Simulation summary

Formula & Space group & Functional & Result \\
\hline
La2InGe & #38 & r2SCAN & energy above hull 48 meV/atom; cohesive energy 4.34 eV/atom; states at Fermi level 0.48 per eV per atom; unenhanced Sommerfeld coefficient 4.48 mJ/(mol K²); density 6.44 g/cm³ \\
In3Se & #44 & r²SCAN+rVV10 & energy above hull 84 meV/atom; cohesive energy 2.90 eV/atom; states at Fermi level 0.31 per eV per atom; unenhanced Sommerfeld coefficient 2.96 mJ/(mol K²); density 6.60 g/cm³ \\
MgPt6Zn5 & #71 & r2SCAN & energy above hull 0.0 meV/atom; cohesive energy 4.28 eV/atom; states at Fermi level 0.22 per eV per atom; unenhanced Sommerfeld coefficient 6.2 mJ/(mol K²); density 14.69 g/cm³; formation energy with spin-orbit coupling -0.650 eV/atom \\
K2Cu2AuI6 & #12 & r²SCAN+rVV10 & energy above hull 96 meV/atom; cohesive energy 2.69 eV/atom; states at Fermi level 0.21 per eV per atom; unenhanced Sommerfeld coefficient 5.6 mJ/(mol K²); density 4.94 g/cm³; formation energy with spin-orbit coupling -0.611 eV/atom \\